Simulation summary

At the r2SCAN+rVV10 level, BaLa$_{3}$Te$_{4}$ in Cmmm shows a centre of gravity of the occupied Te 5s states with respect to the Fermi energy of -12.09 eV, a number of electrons in occupied 5p states per Te atom of 4.6 and a centre of gravity of the occupied Te 5p states with respect to the Fermi energy of -3.84 eV.